Q: What does RPA+ on r²SCAN's orbitals give for diffusion of interstitial Zr in diamond-cubic Ge (q=+2, unpaired electrons: 2) (remark: r2SCAN's gap at that k-point is only 0.32 eV in one structure, and the RPA is unsure at small gaps)?
A: The migration barrier (in all three dimensions) is 1.68 eV.

Q: What does MN15-L give for Mo$_2$Ru (space group P4/mmm, no. 123)?
A: The computed band gap is 0.0 eV.

Q: What does PBEsol give for a neutral Pd vacancy (site 2 of 4) in Pd7Cu4In (space group P-1) (24-atom cell) (remark: doubtful: the average over energy may be far from the value at the Fermi level itself, and can even change the other way)?
A: The density of states within about 0.4 eV of the Fermi level is 0.604 states/eV per atom.

Task: estimate the r2SCAN result for SiTiZr (space group P4/nmm, no. 129).
Answer: log moment slope with log volume 1.22 and hydrostatic bulk modulus 136 GPa

Task: estimate the r²SCAN+rVV10 result for Cs$_2$ScSe$_4$Y (space group P$\bar{3}$m1, no. 164).
Answer: electron mass (in the ab plane) 0.60 m_e and electron mass (along c) 0.94 m_e

Q: What does r2SCAN give for As3Te4 (space group R-3m)?
A: The root-mean-square Fermi velocity is 10.22 10⁵ m/s, the plasma frequency along a is 7.13 eV, the plasma frequency along b is 7.13 eV and the plasma frequency along c is 5.82 eV.

Q: What does r²SCAN+rVV10 give for a small electron polaron in InSiTe$_3$ (space group P$\bar{3}$1m, no. 162) (remark: no self-trapped carrier was found)?
A: The trapping energy is 0.00 eV.

Q: What does r2SCAN give for Ba$_2$Ca$_2$F$_2$OSe$_2$ (space group I4/mmm, no. 139)?
A: The formation energy is -3.1 eV per atom.